DFT results

monoclinic ordered ZnSi0.75Ge0.25As2 (space group C2); DFT (r2SCAN); volume of the unit cell (32 atoms) 700.1 Å³
tetragonal Ga1 Sc3 Zn2 (space group P4/mmm); r2SCAN+SOC; volume of the unit cell 111.0 Å³; number of formula units Z 1
monoclinic I1 O1 Sc1 (space group C2/m); r2SCAN+D3(BJ)-ATM; volume of the unit cell 539.2 Å³; number of atoms in the cell 24; volume per atom 22.47 Å³
tetragonal Al1 Cs1 S2 (space group I-42d); DFT (PBE); volume of the unit cell (Z = 4) 467.0 Å³
rhombohedral Cd1 Se3 Te4 Zn6 (space group R3m); Stillinger-Weber (force field); volume of the unit cell (hexagonal axes) 1113 Å³; number of formula units Z 3; volume per atom 26.51 Å³
tetragonal Ag1 N4 Na1 Ta2 (space group I-4); vdW-DF3-opt1; volume of the unit cell (16 atoms) 237.7 Å³
cubic CsO4Cl (space group F-43m); PBEsol+D3(BJ); volume of the unit cell (24 atoms) 457.7 Å³
cubic Cu1 Sn1 Zn1 (space group F-43m); DFT (r2SCAN); volume of the unit cell (Z = 4) 216.0 Å³